Computed values

Crystal  Space group  Theory  Cell volume [Å³]  Number of formula units Z
As2TeS2  Cm  r2SCAN+rVV10  283.4  2